{"compound": "orthorhombic MnP", "space_group": "Pnma", "method": "PBE", "unit cell volume (8 atoms) [Å³]": 95.80}
{"compound": "TlCl", "space_group": "Cmcm", "method": "r2SCAN+rVV10", "cell volume (8 atoms) [Å³]": 235.4, "volume per atom [Å³]": 29.43}
{"compound": "AgZn2InSe4", "space_group": "Cm", "method": "r2SCAN", "unit cell volume [Å³]": 404.7, "number of formula units Z": 2}
{"compound": "Y2HfN3", "space_group": "C2/m", "method": "PBEsol", "conventional cell volume (Z = 2) [Å³]": 157.5}
{"compound": "stannite-type Cu2CdSnS4", "method": "r2SCAN", "unit cell volume [Å³]": 339.4, "number of atoms in the cell": 16, "volume per atom [Å³]": 21.21}
{"compound": "Ni2AgCuIn2", "space_group": "P3m1", "method": "MACE-MPA-0 (machine-learned potential)", "conventional cell volume [Å³]": 93.64, "number of formula units Z": 1, "volume per atom [Å³]": 15.61}
{"compound": "TaSn2Se6", "space_group": "P-3m1", "method": "optB88-vdW", "unit cell volume (9 atoms) [Å³]": 234.3}
{"compound": "LaYAl2", "space_group": "Fm-3m", "method": "MS0", "cell volume [Å³]": 400.0, "number of formula units Z": 4}
{"compound": "Mn3V9Si4", "space_group": "Pm-3m", "method": "MACE-MPA-0 (machine-learned potential)", "cell volume V (Z = 1) [Å³]": 197.3}
{"compound": "Ca2LaS3", "space_group": "P-3m1", "method": "PBEsol", "volume of the conventional unit cell (Z = 1) [Å³]": 138.1, "volume per atom [Å³]": 23.01}
{"compound": "Sn3Ge4Si3", "space_group": "Cm", "method": "MACE-MPA-0 (machine-learned potential)", "unit cell volume [Å³]": 512.5, "number of atoms in the cell": 20}
{"compound": "orthorhombic SiS2", "space_group": "Ibam", "method": "PBE+D3(BJ)", "volume of the conventional unit cell [Å³]": 285.8, "number of formula units Z": 4}
{"compound": "Cs2CuAu2", "space_group": "Cmce", "method": "r2SCAN+rVV10", "conventional cell volume [Å³]": 590.2, "number of formula units Z": 4, "volume per atom [Å³]": 29.51}
{"compound": "Hf2Pd2GaBi", "space_group": "P-4m2", "method": "PET-OMat-S+D3(BJ) (machine-learned potential)", "unit cell volume (6 atoms) [Å³]": 122.7}
{"compound": "Cr2InC", "space_group": "R3m", "method": "MACE-MPA-0 (machine-learned potential)", "cell volume (hexagonal axes) [Å³]": 153.0, "number of atoms in the cell": 12}
{"compound": "MgThF6", "space_group": "Fm-3m", "method": "PBE0", "conventional cell volume [Å³]": 602.2, "number of formula units Z": 4, "volume per atom [Å³]": 18.82}
{"compound": "VB2", "space_group": "R-3m", "method": "r2SCAN", "unit cell volume (hexagonal axes) [Å³]": 149.0, "number of atoms in the cell": 18, "volume per atom [Å³]": 8.280}
{"compound": "Ca6SnO8", "space_group": "Fm-3m", "method": "r2SCAN", "unit cell volume (60 atoms) [Å³]": 863.2}
{"compound": "CoPd3Ag5Sn3", "space_group": "P3m1", "method": "MACE-MPA-0 (machine-learned potential)", "volume of the unit cell (Z = 1) [Å³]": 212.8}
{"compound": "ZrGeO4", "space_group": "I41/a", "method": "PBEsol", "conventional cell volume (Z = 4) [Å³]": 249.7}
{"compound": "Ca3Fe2O5Br2", "space_group": "I4/mmm", "method": "PBEsol", "remark": "doubtful", "cell volume (24 atoms) [Å³]": 360.2, "volume per atom [Å³]": 15.01}
{"compound": "AuLiF6", "space_group": "R-3", "method": "PBEsol", "volume of the conventional unit cell (hexagonal axes, 24 atoms) [Å³]": 303.9}
{"compound": "NaRh2Sn2", "space_group": "P4/mbm", "method": "r2SCAN", "unit-cell volume (Z = 2) [Å³]": 182.6}
{"compound": "GeSSe", "space_group": "P-3m1", "method": "r2SCAN+rVV10", "unit cell volume (Z = 2) [Å³]": 128.4}